At the r²SCAN+rVV10 level, calcium lead uranium sulfide (CaPb₂US₆) (P2₁/c) shows a conventional cell volume (20 atoms) of 504.4 Å³.
At the r²SCAN level, lanthanum boride (LaB₆) (Pm3̄m) shows a unit-cell volume of 71.59 Å³ and a number of atoms in the cell of 7.
According to PBE+U, RbCrNb2O7 (Pmc21) has a volume of the conventional unit cell of 312.8 Å³, a number of atoms in the cell of 22 and a volume per atom of 14.22 Å³.
At the PBE level, Ni3CuAl2 (P-6m2) shows a volume of the unit cell (6 atoms) of 71.80 Å³.
At the r²SCAN level, GaAlNP (Pmn2₁) shows a unit cell volume (Z = 2) of 121.9 Å³.
At the r²SCANh level, zinc titanium oxide (ZnTiO₃) (P2₁/c) shows a volume of the unit cell of 200.4 Å³, a number of atoms in the cell of 20 and a volume per atom of 10.02 Å³.
At the PET-MAD-S 1.6 (machine-learned potential) level, TiSi₂O₆ (C222) shows a conventional cell volume (18 atoms) of 280.5 Å³.
At the r²SCAN+SOC level, intermetallic ZrTa₂Rh₉ (P3̄m1) shows a unit cell volume of 175.9 Å³ and a number of atoms in the cell of 12.
At the r²SCAN level, intermetallic TaVW₆ (Cmmm) shows a unit cell volume (Z = 2) of 252.5 Å³.
At the r²SCAN+U level, alpha-CoI₂ shows a unit cell volume of 100.1 Å³ and a number of formula units Z of 1.
According to r²SCAN, intermetallic Pt₃In₈Ga (Pm3̄m) has a unit cell volume of 268.0 Å³ and a number of atoms in the cell of 12.
At the r²SCAN level, potassium zinc fluoride (K₂Zn₃F₈) (C2/m) shows a unit cell volume of 394.2 Å³, a number of atoms in the cell of 26 and a volume per atom of 15.16 Å³.